First-principles data

monoclinic TbHP4O12 [P21/c] | r2SCAN | shear modulus of elasticity: 29.9 GPa | modulus of elasticity in tension: 70.8 GPa | Poisson ratio: 0.18 | crystallographic density Dx: 3.41 g/cm^3 | bulk modulus B: 35.6 GPa | elastic anisotropy (universal index): 0.51
Li2Sr5Ca10Si4S18 [P3m1] | r²SCAN+rVV10 | crystallographic density Dx: 2.82 g/cm^3 | energy relative to the most stable decomposition products: 52 meV per atom | cohesive energy per atom: 4.87 eV/atom
α-cupric pyrophosphate | r²SCAN shifted to the HSE06 gap | n(0): 1.74 | clamped-ion dielectric permittivity ε(∞): 3.04 | index of refraction n for 589 nm light: 1.77 | Δn(λ → ∞): 0.191 | Δn at 589 nm: 0.220 | νd: 32
cubic FeTaF6 [Fm-3m] | PET-OMat-S (machine-learned potential) | mean atomic volume: 16.9 Å3/atom
monoclinic MgNb2V2O8 [C2] | r²SCAN+U | effective mass of electrons: 9.40 m0
orthorhombic KAuS5 [Ibam], point defect O_S, Wyckoff position 16k (0.2, 0.36, 0.15), at the defect's most favourable chemical potential limit | r²SCAN with HSE06 band edges | defect formation energy E^f for a mid-gap Fermi level: 1.61 eV
CsK2BSe3 [Pmmn] | r²SCAN+rVV10 shifted to the HSE06 gap | n(0): 1.89 | clamped-ion dielectric permittivity ε(∞): 3.59 | index of refraction n for 589 nm light: 1.97 | Δn(λ → ∞): 0.226 | Δn at 589 nm: 0.281 | νd: 15
tetragonal TiV4Si3 [I4/mcm] | r2SCAN | maximum local spin magnetic moment μ_spin within a sphere: 0.81 Bohr magnetons | average spin splitting in the highest 1 eV of occupied states: 0.020 eV | mean spin-splitting energy over the first 1 eV of the unoccupied bands: 0.029 eV | maximum spin polarisation of the current: 0.0 %